Simulation summary

1. Ba₃Br₅Cl in C2/c: r²SCAN+rVV10 hole mass (along b) 0.50 m_e, hole mass (at 21° from c) 2.6 m_e, hole mass (at 2° from [101]) 3.1 m_e
2. Cr₆AlSi (chromium aluminum silicide) in Pm-3: DFT (r2SCAN) field gradient Vzz (Cr) 2.52 ×10²¹ V/m², field gradient's asymmetry (Cr) 0.81, quadrupole coupling size (Cr) 9.15 MHz, highest NQR line (Cr) 5.06 MHz, field gradient Vzz (Al) 0.04 ×10²¹ V/m², field gradient Vzz (Si) 0.35 ×10²¹ V/m²
3. ZnSb₂SeSCl₂ in Cm: DFT-PBEsol (remark: doubtful) static permittivity 22
4. C₁₄H₁₂ClNO in Pc: r²SCAN+rVV10 energy above hull 226 meV/atom, cohesive energy 5.09 eV/atom, density 1.47 g/cm³
5. K₂HfF₄BrCl in Cm: DFT (r2SCAN) volume 22 Å³ per atom
6. Sc₂SeP in R-3m: DFT (r2SCAN) density of states within about 0.2 eV of the Fermi level 0.389 states/eV per atom, mean Fermi velocity 5.560 10⁵ m/s
7. Cu₂GeO₃ in Imm2: r²SCAN + SOC (remark: The undoped crystal's own electrons and holes change the coefficient by 10 μV/K or more up to 10²⁰ per cm³ at 300 K, up to 10²¹ at 600 K and up to 10²¹ at 900 K, and the second set's often at heavier doping and lower temperature too. Those values, of which some even have their sign reversed, hang on the gap, and on giving electrons and holes the same relaxation time. r2SCAN can close a real gap. HSE06 gives these bands a gap of 1.30 eV) undoped conductivity over relaxation time (a, 300 K) 2.6 ×10¹⁸ per Ω m s, undoped conductivity over relaxation time (a, 600 K) 6.3 ×10¹⁸ per Ω m s, undoped conductivity over relaxation time (a, 900 K) 11 ×10¹⁸ per Ω m s, undoped conductivity over relaxation time (b, 300 K) 1.2 ×10¹⁸ per Ω m s, undoped conductivity over relaxation time (b, 600 K) 3.4 ×10¹⁸ per Ω m s, undoped conductivity over relaxation time (b, 900 K) 6.6 ×10¹⁸ per Ω m s
8. Cs3OI in Pm-3m, on the lattice of Rb3OI: DFT (LDA) lowest optical phonon at the zone centre (negative if imaginary) -143.7 cm⁻¹
9. K₃Ba₂NpS₆ (potassium barium neptunium sulfide) in C2/m: r²SCAN+rVV10 sizes of spin moments (with spin-orbit coupling, Np) 2.19 μB
10. CdI2-type HfSe₂, uniaxially strained by +0.8% along [1-100]: rVV10 calculated band gap 0.4 eV [measured: unstrained HfSe2 (P-3m1): band gap 1.1 eV]
11. K3Tl3MgBr8 in R-3m: hybrid DFT (HSE06) calculated band gap 4.3 eV
12. La₄SnPSe₂ in P2/m: r²SCAN+rVV10 elastic constant (C46) 20.2 GPa
13. Sr3Ir2Zn4 in C2/m: DFT (r2SCAN) mean Bader charge (Sr) 1.34 e, mean Bader charge (Ir) -1.55 e, mean Bader charge (Zn) -0.23 e
14. amorphous Nb11Te89 oxide: r²SCAN+rVV10 (remark: a learned potential made the glass; this method failed its lab check; its conductivities tend to be low) Allen-Feldman thermal conductivity at 300 K 0.530 W/(m K), thermal diffusivity at 300 K 0.256 mm²/s
15. Co-Rh-Ir compound Co₆RhIr in P-6m2: DFT (r2SCAN) elastic constant (C11) 358 GPa, elastic constant (C12) 215 GPa, elastic constant (C13) 148 GPa, elastic constant (C33) 426 GPa, elastic constant (C44) 80.5 GPa
16. LaNi₉Ge₄ (lanthanum nickel germanide) in I4/mcm: DFT (r2SCAN) mean Bader charge (La) 1.61 e, mean Bader charge (Ni) -0.17 e, mean Bader charge (Ge) -0.01 e